Computed values

crystal	space group	case	theory	remark	result
cubic Na3SbSe4	I-43m	-	HSE06	doubtful	calculated widest DOS gap near the Fermi level EF 1.849 eV
Be2GaPTe2	Imm2	without spin polarization	r2SCAN	-	G 46 GPa; elastic modulus 112 GPa
BeSiF6	Fm-3m	-	r2SCAN	-	calculated band gap Eg 9.06 eV
Nb3VN4	P-6m2	-	AM05	-	electronic DOS in a window of about ±0.2 eV centered on the Fermi energy 0.269 states/eV per atom